First-principles data

tetragonal Mg<sub>2</sub>Rh<sub>5</sub>GaB<sub>2</sub> in P4/mbm, No. 127 was studied in r2SCAN + spin-orbit coupling (remark: The undoped crystal's own electrons and holes change the coefficient by 10 μV/K or more up to 10²¹ per cm³ at 300 K, up to 10²¹ at 600 K and up to 10²¹ at 900 K, and the second set's often at heavier doping and lower temperature too. Those values hang on the overlap, and on giving electrons and holes the same relaxation time. r2SCAN can close a real gap), where its intrinsic thermopower at 300 K equals 11 μV/K, its intrinsic thermopower at 600 K equals 19 μV/K and its intrinsic thermopower at 900 K equals 25 μV/K. trigonal InGeSe<sub>3</sub> in P-31m, No. 162 was studied in HSE06 + spin-orbit coupling, where its Seebeck coefficient along a at zero doping and T = 900 K equals -633 μV/K and its Seebeck coefficient S<sub>c</sub> of the undoped material at 900 K equals -262 μV/K.